First-principles data

RuCoSi4 [R-3m] / GGA-PBE / volume of the conventional unit cell (hexagonal axes, Z = 3) 251.9 Å³
TiGa2 [Cmmm] / GGA-PBEsol (remark: doubtful: the cells may differ in a second way, such as a distortion that only some of them made, so their differences needn't come from the stated change) / volume of the unit cell (Z = 2) 91.89 Å³
Cs2AgPtO4 [Amm2] / r²SCAN / conventional cell volume 390.2 Å³ / number of atoms in the cell 16
Sr2LaRuO6 [P4/mmm] / r²SCAN / conventional cell volume (Z = 1) 156.6 Å³
L11 PtCu [R-3m] / rev-vdW-DF2 / unit cell volume (hexagonal axes) 83.65 Å³ / number of atoms in the cell 6
RbNaMg2As2 [P4mm] / GGA-PBEsol / unit cell volume 158.1 Å³ / number of formula units Z 1
AsP2 [Pa-3] / PBE+D3(BJ) / unit cell volume (12 atoms) 220.0 Å³
AlSBr [C2/m] / r2SCAN+rVV10 / unit-cell volume (12 atoms) 311.1 Å³
CaPd2Ge2 [I4/mmm] / GGA-PBE / volume of the conventional unit cell 192.7 Å³ / number of formula units Z 2
Ca2ScO3 [Immm] / r²SCAN / volume of the unit cell (Z = 2) 151.6 Å³
Cs2NaTaSe4 [Fddd] / r2SCAN+rVV10 / unit cell volume (Z = 8) 2392 Å³
PbSnO2 [R3m] / PET-OMAD-S (machine-learned potential) / unit cell volume (hexagonal axes, 12 atoms) 217.2 Å³
RhPdSn [Pnma] / r²SCAN / volume of the unit cell 195.0 Å³ / number of atoms in the cell 12
Ba2VO4 [I4/mmm] / r²SCAN / cell volume (Z = 2) 211.8 Å³
AgHg2GaSe4 [I-42m] / r2SCAN+D3(BJ) / conventional cell volume 427.2 Å³ / number of atoms in the cell 16 / volume per atom 26.70 Å³
K2IrTaO6 [Fm-3m] / r²SCAN / unit cell volume (40 atoms) 489.2 Å³
RuNiGe2 [P21] / GGA-PBE / cell volume 110.3 Å³ / number of atoms in the cell 8
Zr2AuGa3 [R-3m] / r²SCAN / unit cell volume (hexagonal axes, Z = 3) 313.9 Å³
BaCaZn [I4mm] / GGA-PBEsol / cell volume (6 atoms) 203.9 Å³
YNiHgSi2 [I-4m2] / HISS / unit cell volume (Z = 2) 170.6 Å³ / volume per atom 17.06 Å³
MnSeO4 [Cmcm] / r2SCAN+U / unit cell volume (Z = 4) 317.0 Å³
Tl2PdHgBr6 [C2/m] / SevenNet-l3i5 (machine-learned potential) / volume of the conventional unit cell (Z = 2) 746.1 Å³
GaAlNAs [Pmm2] / MACE-MPA-0 (machine-learned potential) (remark: doubtful: it relaxed to a cell whose proportions differ from the given one's by over 8%) / unit cell volume (Z = 1) 64.93 Å³
Ga4GeSb2Te [I-42m] / MACE-MPA-0 (machine-learned potential) / volume of the conventional unit cell 457.7 Å³ / number of atoms in the cell 16